Within DFT-r2SCAN, Ag$_{2}$Mo$_{3}$O$_{10}$ (Fmm2, no. 42) is found to have a conventional cell volume (Z = 4) of 751.2 Å³. Within DFT-r2SCAN, Ni$_{2}$PdSn (Cmcm, no. 63) is found to have a conventional cell volume of 220.0 Å³, a number of atoms in the cell of 16 and a volume per atom of 13.75 Å³.